According to r2SCAN, LaTaRh2Sb2 (Pmn21) has a ⟨q_Bader⟩(La) of 1.46 e, a ⟨q_Bader⟩(Ta) of 1.47 e, a ⟨q_Bader⟩(Rh) of -1.11 e and a ⟨q_Bader⟩(Sb) of -0.35 e.
According to r2SCAN, PaVSiO6 (P312) has a ⟨q_Bader⟩(Pa) of 3.07 e, a ⟨q_Bader⟩(V) of 1.97 e, a ⟨q_Bader⟩(Si) of 3.32 e and a ⟨q_Bader⟩(O) of -1.39 e.
According to r2SCAN, LuMn2 (Cmcm) has a ⟨q_Bader⟩(Lu) of 1.30 e and a ⟨q_Bader⟩(Mn) of -0.65 e.
According to r²SCAN+rVV10, C16H12Ca3N2O16 (P-1) has a ⟨q_Bader⟩(Ca) of 1.67 e, a ⟨q_Bader⟩(C) of 0.79 e, a ⟨q_Bader⟩(O) of -1.29 e, a ⟨q_Bader⟩(N) of -1.35 e and a ⟨q_Bader⟩(H) of 0.47 e.
According to r2SCAN, Ba2Pd6SbTe (C2/m) has a ⟨q_Bader⟩(Ba) of 1.36 e, a ⟨q_Bader⟩(Pd) of -0.43 e, a ⟨q_Bader⟩(Sb) of 0.10 e and a ⟨q_Bader⟩(Te) of -0.22 e.
According to r2SCAN, SrCaZnP2 (Cmc21) has a ⟨q_Bader⟩(Sr) of 1.42 e, a ⟨q_Bader⟩(Ca) of 1.46 e, a ⟨q_Bader⟩(Zn) of 0.39 e and a ⟨q_Bader⟩(P) of -1.64 e.
At the r2SCAN level, Sr2InSn (P4/mmm) shows a ⟨q_Bader⟩(Sr) of 1.30 e, a ⟨q_Bader⟩(In) of -1.10 e and a ⟨q_Bader⟩(Sn) of -1.50 e.
At the r2SCAN level, LaRhPt (P-6m2) shows a ⟨q_Bader⟩(La) of 1.68 e, a ⟨q_Bader⟩(Rh) of -0.64 e and a ⟨q_Bader⟩(Pt) of -1.04 e.
At the r²SCAN+U level, CuNi9O10 (P-1) shows a ⟨q_Bader⟩(Cu) of 1.17 e, a ⟨q_Bader⟩(Ni) of 1.29 e and a ⟨q_Bader⟩(O) of -1.28 e.
According to r2SCAN, TiPd2Pt3 (Cmmm) has a ⟨q_Bader⟩(Ti) of 1.69 e, a ⟨q_Bader⟩(Pd) of -0.11 e and a ⟨q_Bader⟩(Pt) of -0.49 e.
At the r2SCAN level, Y2InN (R-3m) shows a ⟨q_Bader⟩(Y) of 1.66 e, a ⟨q_Bader⟩(In) of -1.27 e and a ⟨q_Bader⟩(N) of -2.04 e.
According to r2SCAN, Na6AgF12 (R-3) has a ⟨q_Bader⟩(Na) of 0.91 e, a ⟨q_Bader⟩(Ag) of 1.57 e and a ⟨q_Bader⟩(F) of -0.59 e.
According to r2SCAN, YFe4As12 (Im-3) has a ⟨q_Bader⟩(Y) of 1.80 e, a ⟨q_Bader⟩(Fe) of 0.24 e and a ⟨q_Bader⟩(As) of -0.23 e.
At the r²SCAN+rVV10 level, C4H14O8P2Zn (C2/c) shows a ⟨q_Bader⟩(Zn) of 1.42 e, a ⟨q_Bader⟩(H) of 0.30 e, a ⟨q_Bader⟩(C) of -0.34 e, a ⟨q_Bader⟩(P) of 3.65 e and a ⟨q_Bader⟩(O) of -1.45 e.
At the r2SCAN level, Ti3MoGa2C2 (P3m1) shows a ⟨q_Bader⟩(Ti) of 1.51 e, a ⟨q_Bader⟩(Mo) of 0.84 e, a ⟨q_Bader⟩(Ga) of -0.78 e and a ⟨q_Bader⟩(C) of -1.90 e.
According to r²SCAN+rVV10, Th5Bi3 (P63/mcm) has a ⟨q_Bader⟩(Th) of 0.93 e and a ⟨q_Bader⟩(Bi) of -1.54 e.
At the r2SCAN level, AgHfF5 (Immm) shows a ⟨q_Bader⟩(Ag) of 0.84 e, a ⟨q_Bader⟩(Hf) of 2.92 e and a ⟨q_Bader⟩(F) of -0.75 e.
According to r²SCAN+rVV10, C10H9AgF3N3O3S (P-1) has a ⟨q_Bader⟩(F) of -0.68 e.
At the r²SCAN+rVV10 level, BaIn2As (P4mm) shows a ⟨q_Bader⟩(Ba) of 1.26 e, a ⟨q_Bader⟩(In) of 0.01 e and a ⟨q_Bader⟩(As) of -1.27 e.
At the r2SCAN level, YFePdSi2 (I-4m2) shows a ⟨q_Bader⟩(Y) of 1.75 e, a ⟨q_Bader⟩(Fe) of -0.03 e, a ⟨q_Bader⟩(Pd) of -1.12 e and a ⟨q_Bader⟩(Si) of -0.30 e.
According to r²SCAN+rVV10, FrBaAs (Pnma) has a ⟨q_Bader⟩(Fr) of 0.62 e, a ⟨q_Bader⟩(Ba) of 1.24 e and a ⟨q_Bader⟩(As) of -1.86 e.
At the r2SCAN level, La3Ga4Ge4 (Immm) shows a ⟨q_Bader⟩(La) of 1.43 e, a ⟨q_Bader⟩(Ga) of -0.23 e and a ⟨q_Bader⟩(Ge) of -0.84 e.
At the r²SCAN+U level, CaVF6 (C2/m) shows a ⟨q_Bader⟩(Ca) of 1.73 e, a ⟨q_Bader⟩(V) of 2.48 e and a ⟨q_Bader⟩(F) of -0.70 e.
At the r²SCAN+rVV10 level, CaThCl6 (R-3) shows a ⟨q_Bader⟩(Ca) of 1.62 e, a ⟨q_Bader⟩(Th) of 2.65 e and a ⟨q_Bader⟩(Cl) of -0.71 e.